| Crystal | Symmetry | Functional | Remark | Result |
|---|---|---|---|---|
| TiWNiAl5 | P2 | EAM (force field) | doubtful: it relaxed to a cell whose proportions differ from the given one's by over 8% | volume of the conventional unit cell (8 atoms) 128.6 Å³ |
| ZrNbSi4 | P2/c | SevenNet-0 (machine-learned potential) | - | unit cell volume (12 atoms) 188.9 Å³; volume per atom 15.74 Å³ |
| Ba3Sr3S2Se4 | C2 | PBEsol | - | volume of the unit cell 750.9 Å³; number of formula units Z 2; volume per atom 31.29 Å³ |
| Ga₇AlAs₇Bi | R3m, #160 | PET-MAD-S 1.6+D3(BJ) (machine-learned potential) | - | unit cell volume (hexagonal axes, Z = 3) 1127 Å³ |
| Sc3FeC4 | Immm | r2SCAN | - | unit cell volume 179.4 Å³; number of atoms in the cell 16; volume per atom 11.21 Å³ |
| SbTeI | P3m1 | r2SCAN+rVV10 | - | conventional cell volume (Z = 1) 109.1 Å³; volume per atom 36.38 Å³ |
| Ir₁₂RuCo₃ | P4/mmm, #123 | r2SCAN | - | unit-cell volume 218.7 Å³; number of formula units Z 1 |
| TaAlBa₂O₆ | Fm-3m, #225 | PBEsol | - | conventional cell volume (40 atoms) 500.2 Å³; volume per atom 12.51 Å³ |
| In5AuAlN7 | R3m | r2SCAN | - | unit-cell volume (hexagonal axes, Z = 3) 505.3 Å³ |
| LaCu2 | P6/mmm | PBEsol | - | unit-cell volume 59.12 Å³; number of atoms in the cell 3 |
| Sn₂SiGe₂ | R3m, #160 | GFN1-xTB (tight binding) | - | volume of the conventional unit cell (hexagonal axes, 30 atoms) 818.7 Å³ |
| NaVSi2O6 | C2/c | SCAN | - | cell volume V (Z = 4) 423.6 Å³; volume per atom 10.59 Å³ |
| Ni₃W₃C | Fd-3m, #227 | r2SCAN+rVV10 | - | unit-cell volume (Z = 16) 1324 Å³ |
| In₂GaN₂As | P3m1, #156 | optB86b-vdW | - | volume of the conventional unit cell (Z = 1) 108.2 Å³ |
| SrTlCl₃ | Pnma, #62 | r2SCAN+rVV10 | - | unit-cell volume 624.0 Å³; number of formula units Z 4; volume per atom 31.20 Å³ |
| CsCl-type HgLa | - | revPBE+D3(BJ) | - | unit cell volume (2 atoms) 57.24 Å³ |
| W₃Ti₃C₂N₄ | P3m1, #156 | LDA | - | conventional cell volume (12 atoms) 115.8 Å³ |
| Ag₂Zr | Cmcm, #63 | r2SCAN | - | unit-cell volume 225.7 Å³; number of atoms in the cell 12; volume per atom 18.81 Å³ |
| In₂NbTaSe₄ | P-6m2, #187 | PBEsol | - | cell volume V 367.4 Å³; number of atoms in the cell 16 |
| Sm₂Pr₃Ge₃ | I4cm, #108 | r2SCAN | - | conventional cell volume (32 atoms) 881.6 Å³ |
| fluorite-type SnO₂ | Fm-3m, #225 | PBEsol | - | unit cell volume 139.2 Å³; number of atoms in the cell 12 |
| AlLi₃ | I4/mmm, #139 | PBEsol | - | volume of the unit cell (8 atoms) 135.1 Å³; volume per atom 16.88 Å³ |
| RhNaRb₂I₄Br₂ | C2/m, #12 | r2SCAN | - | conventional cell volume 769.6 Å³; number of formula units Z 2 |
| Zn₂LaMgGe₂ | P-3m1, #164 | SevenNet-l3i5 (machine-learned potential) | - | volume of the conventional unit cell 120.5 Å³; number of formula units Z 1 |
| Sc2Ni2GeSi | P-6m2 | r2SCAN | - | cell volume 91.01 Å³; number of formula units Z 1 |
| Al₂Ba₃Si₂ | Immm, #71 | r2SCAN | - | volume of the conventional unit cell (14 atoms) 443.1 Å³ |
| Zn₄Pt₂Ba | I4/mmm, #139 | MACE-MPA-0 (machine-learned potential) | - | volume of the conventional unit cell (14 atoms) 256.2 Å³ |
| Ta7Ga | P4/mmm | r2SCAN | - | cell volume 140.5 Å³; number of formula units Z 1 |
| MoSrBa₂O₆ | Fm-3m, #225 | LDA | - | unit cell volume (40 atoms) 606.7 Å³ |
| AgKF₂ | R-3m, #166 | vdW-DF2 | - | unit cell volume (hexagonal axes) 270.0 Å³; number of formula units Z 3 |
| PtCuSrGe₂ | I-4m2, #119 | optPBE-vdW | - | unit cell volume (10 atoms) 200.8 Å³ |
| V₅Ba₂Sb₅ | I4/m, #87 | r2SCAN | - | unit-cell volume 1404 Å³; number of formula units Z 4 |